Formula, Space group, Case, Method, Result
AgBiSe3Sr(001) surface, P21/m, "Se termination above BiSe, from the bulk band edges", r²SCAN+rVV10, surface ionization potential (IP) 5.5 eV
I4/mmm TiAl3(101) on P-6m2 InSe(0001), -, -, r²SCAN+rVV10, shortest interfacial contact distance 2.39 Å; interface dipole -0.71 eV
Na2Mg2PBi, P4mm, -, PET-MAD-S 1.6 (machine-learned potential), volume 25 Å³ per atom
Co2F9FrRa2, R3m, -, r²SCAN+U, electric field gradient Vzz at Fr 10.7 ×10²¹ V/m²; EFG asymmetry parameter η at the Fr site 0.00
"AlxGa1−xAs (x = 0.1875)/InxAl1−xP (x = 0.625), strained to GaAs (001)", -, -, HSE06 + spin-orbit coupling, ΔEc (In0.625Al0.375P relative to Al0.1875Ga0.8125As) 0.147 eV; ΔEv (Al0.1875Ga0.8125As relative to In0.625Al0.375P) 0.505 eV; calculated bandgap of Al0.1875Ga0.8125As 1.534 eV; calculated bandgap of In0.625Al0.375P 2.185 eV
BaCdOTe, P63mc, -, r²SCAN+rVV10, electron eff. mass (ab plane) 0.20 m0; electron effective mass along the c axis 0.31 m0
Mo2V2W, R-3m, -, PBEsol+DMFT, largest lasting magnetic moment of any d shell in the paramagnetic regime 0.111 μ_B; largest unscreened (instantaneous) d-shell local moment 1.820 μ_B; quasi-particle mass in units of the bare band mass 1.156
CaF6NiTl2, Fm-3m, -, r²SCAN+U, E_above_hull 13 meV per atom; mass per unit volume 6.70 g/cm³; formation energy per atom including spin-orbit coupling -2.699 eV atom⁻¹